compound	space group	functional	remark	result
Mn2Au4Pd3	C2/m	PET-OMat-S (machine-learned potential)	not the ground state	unit-cell volume (Z = 2) 293.4 Å³
Ba3 O9 Sn1 Ti2	#65	PBE	-	unit-cell volume (Z = 2) 406.9 Å³
Al3 Co1 Ir2	#123	PBEsol	-	unit-cell volume 76.13 Å³; number of atoms in the cell 6
LaGa2	P6/mmm	PBEsol	-	unit-cell volume 69.24 Å³; number of formula units Z 1; volume per atom 23.08 Å³
Ag1 Li1 Sb2 Sn1	#115	WC	-	unit-cell volume 135.2 Å³; number of atoms in the cell 5
Cs1 I5 S1 Ta1 Tl1	#44	HSE06	-	unit-cell volume 782.3 Å³; number of formula units Z 2; volume per atom 43.46 Å³
Cs1 Li1 Sn1 Te2	#12	r2SCAN+rVV10	-	unit-cell volume (20 atoms) 781.2 Å³
Ac1 K2 Lu1 Se4	#10	PBEsol	-	unit-cell volume 242.8 Å³; number of formula units Z 1; volume per atom 30.35 Å³
F3 Mg1 Nb1 O2 Zn1	#31	r2SCAN	-	unit-cell volume 178.4 Å³; number of formula units Z 2
MgAu5As	P4/mmm	HSE06	-	unit-cell volume (Z = 1) 130.3 Å³
ThCoAu	P63/mmc	r2SCAN	-	unit-cell volume 127.8 Å³; number of formula units Z 2; volume per atom 21.30 Å³
Ba1 P1 Se3	#14	MACE-MPA-0 (machine-learned potential)	-	unit-cell volume (Z = 4) 611.4 Å³
Tl2AcScTe4	P2/m	r2SCAN+rVV10	-	unit-cell volume 284.1 Å³; number of formula units Z 1
Te3 Y1 Zr2	#44	r2SCAN+rVV10	-	unit-cell volume 615.1 Å³; number of formula units Z 4; volume per atom 25.63 Å³
MgZnVO4	Imma	PBEsol	-	unit-cell volume 291.8 Å³; number of formula units Z 4; volume per atom 10.42 Å³
Hf2Zr3NbN6	P3m1	PBEsol	-	unit-cell volume 137.0 Å³; number of atoms in the cell 12
Ba2ScAlTe2Se3	Cmc21	r2SCAN+rVV10	-	unit-cell volume 1116 Å³; number of formula units Z 4; volume per atom 30.99 Å³
Cl6 Cr1 Li1 Tl2	#164	r2SCAN+U+rVV10	-	unit-cell volume 237.5 Å³; number of formula units Z 1
As4 Se8 Si1	#5	r2SCAN+rVV10	-	unit-cell volume (Z = 2) 950.3 Å³; volume per atom 36.55 Å³
Cu4 Sc1 Y3	#229	PBEsol	-	unit-cell volume (16 atoms) 307.3 Å³
As2 Ga5 N2 P1	#8	PET-OMat-S (machine-learned potential)	-	unit-cell volume 362.5 Å³; number of formula units Z 2
Mo2 S9 W1	#164	PET-MAD-S 1.6 (machine-learned potential)	-	unit-cell volume (Z = 1) 304.2 Å³
Hg3ZnSe4	Amm2	r2SCAN	-	unit-cell volume 444.9 Å³; number of atoms in the cell 16
Cs6Fe4O7Te2	P-3m1	r2SCAN+rVV10	-	unit-cell volume 453.0 Å³; number of atoms in the cell 19